Computed values

spline MEAM (force field) run on open-framework silicon (Si24), +0.8% uniaxial strain along [010] finished: lowest zone-center optical phonon frequency (negative if imaginary) = 68.11 cm⁻¹
PET-OMat-S (machine-learned potential) run on zinc metaborate in C2/c, #15 finished: lowest zone-center optical phonon frequency (negative if imaginary) = 114.4 cm⁻¹
MACE-MPA-0 (machine-learned potential) run on barium gallium oxide (Ba₃Ga₄O₉) in R3̄m, #166 finished: lowest zone-center optical phonon frequency (negative if imaginary) = -72.25 cm⁻¹
PBEsol run on Zr₄AgAl₃ intermetallic in I4/mmm, #139 finished: lowest zone-center optical phonon frequency (negative if imaginary) = 105.2 cm⁻¹, phonon-induced electrical resistivity parallel to the basal plane at 300 K = 24.32 uOhm cm, c-axis ρ_e-ph at 300 K = 99.28 uOhm cm, electron-phonon interaction constant lambda = 0.572, mean free path l_e of conduction electrons at 300 K = 4.213 nm
PBEsol run on Li₃H₃P₂ in Pm, #6 finished: lowest zone-center optical phonon frequency (negative if imaginary) = -174.3 cm⁻¹, average high-frequency dielectric constant = 4.825, direction-averaged n(0) = 2.197
LDA run on In₂Ga₂STe₃ in P3m1, #156 finished: lowest zone-center optical phonon frequency (negative if imaginary) = 18.41 cm⁻¹
PBEsol run on ZnCd₂STe₂ in C222, #21 finished: lowest zone-center optical phonon frequency (negative if imaginary) = 24.78 cm⁻¹
HSE06 run on SrLi₂SiTe₄ in I4̄2m, #121, +0.8% biaxial strain in the (001) plane finished: lowest zone-center optical phonon frequency (negative if imaginary) = 51.52 cm⁻¹
MACE-MPA-0 (machine-learned potential) run on CaMgYWO₆ in Cm, #8 finished: lowest zone-center optical phonon frequency (negative if imaginary) = 100.0 cm⁻¹
PET-OMat-S (machine-learned potential) run on lanthanum copper silicide (LaCuSi) in P6₃/mmc, #194 finished: lowest zone-center optical phonon frequency (negative if imaginary) = 80.89 cm⁻¹
Stillinger-Weber (force field) run on CdZn₃Se₃Te in P3m1, #156, +1.5% uniaxial strain along [11-20] finished: lowest zone-center optical phonon frequency (negative if imaginary) = 44.14 cm⁻¹
PET-OMat-S (machine-learned potential) run on Sc₆As₂PSe₃ in C2/m, #12, +2.4% uniaxial strain along [100], other dimensions held finished: lowest zone-center optical phonon frequency (negative if imaginary) = 92.57 cm⁻¹
HSE06 run on Cd₅ZnSSe₅ in R3, #146 finished: lowest zone-center optical phonon frequency (negative if imaginary) = 39.73 cm⁻¹
PET-OMat-S (machine-learned potential) run on antiperovskite Sc3InN in Pm-3m finished: lowest zone-center optical phonon frequency (negative if imaginary) = 146.8 cm⁻¹
Stillinger-Weber (force field) run on Zn3Hg3Se2S4 in Cm finished: lowest zone-center optical phonon frequency (negative if imaginary) = 57.51 cm⁻¹
r2SCAN run on Sc₂Au₂ZnCu intermetallic in I4/mmm, #139 finished: lowest zone-center optical phonon frequency (negative if imaginary) = 41.53 cm⁻¹
PBEsol run on Ba2CdO3 in C2/c, on the lattice of Ba2ZnO3 finished: lowest zone-center optical phonon frequency (negative if imaginary) = 42.14 cm⁻¹, average high-frequency dielectric constant = 4.776, direction-averaged n(0) = 2.185
Stillinger-Weber (force field) run on CdZn4Se4Te in R3m, at 1 GPa finished: lowest zone-center optical phonon frequency (negative if imaginary) = 37.03 cm⁻¹
PBEsol run on calcium hafnate in Imma, #74 finished: lowest zone-center optical phonon frequency (negative if imaginary) = 52.76 cm⁻¹
PBEsol run on barium silver antimonide (BaAgSb) in P6₃/mmc, #194 finished: lowest zone-center optical phonon frequency (negative if imaginary) = 53.55 cm⁻¹
SevenNet-0 (machine-learned potential) run on MgLaScCd in F-43m, +2% uniaxial strain along [100], other dimensions held finished: lowest zone-center optical phonon frequency (negative if imaginary) = 69.83 cm⁻¹
optB88-vdW run on MgHfIr2 in Fm-3m finished: lowest zone-center optical phonon frequency (negative if imaginary) = 151.6 cm⁻¹
PET-OMat-S (machine-learned potential) run on Co₃AlNi₂ intermetallic in P3m1, #156 finished: lowest zone-center optical phonon frequency (negative if imaginary) = 83.33 cm⁻¹
rVV10 run on lead cadmium iodide (Pb₂CdI₆) in P3̄1m, #162, -1.5% biaxial strain in the (0001) plane finished: lowest zone-center optical phonon frequency (negative if imaginary) = 18.22 cm⁻¹
PET-MAD-S 1.6+D3(BJ) (machine-learned potential) run on ordered AlAs₀.₆Sb₀.₄ in R3m, #160, on the lattice of Ga5As3Sb2 finished: lowest zone-center optical phonon frequency (negative if imaginary) = 40.84 cm⁻¹
HSE06 run on strontium gold copper germanide (SrAuCuGe₂) in I4̄m2, #119, +2.25% biaxial strain in the (001) plane finished: lowest zone-center optical phonon frequency (negative if imaginary) = 31.94 cm⁻¹
LDA run on InGa₃Te₂Se₂ in R3m, #160 finished: lowest zone-center optical phonon frequency (negative if imaginary) = 21.51 cm⁻¹
r2SCAN run on CsSiS₃ in P1̄, #2, +0.75% uniaxial strain along [100] finished: lowest zone-center optical phonon frequency (negative if imaginary) = 52.11 cm⁻¹, average high-frequency dielectric constant = 4.243, direction-averaged n(0) = 2.060
r2SCAN run on Ga₄P₂AsSb in P3m1, #156 finished: lowest zone-center optical phonon frequency (negative if imaginary) = 44.94 cm⁻¹
PBEsol run on Cd₃Hg₃Se₂Te₄ in Cm, #8, +1.2% uniaxial strain along [010] finished: lowest zone-center optical phonon frequency (negative if imaginary) = 19.91 cm⁻¹
PBEsol run on VW₄ intermetallic in R3̄m, #166 finished: lowest zone-center optical phonon frequency (negative if imaginary) = 165.1 cm⁻¹, phonon-induced electrical resistivity parallel to the basal plane at 300 K = 4.065 uOhm cm, c-axis ρ_e-ph at 300 K = 4.458 uOhm cm, electron-phonon interaction constant lambda = 0.188, mean free path l_e of conduction electrons at 300 K = 23.06 nm
PBEsol run on L21 ScCu₂In, -1% biaxial strain in the (001) plane finished: lowest zone-center optical phonon frequency (negative if imaginary) = 120.4 cm⁻¹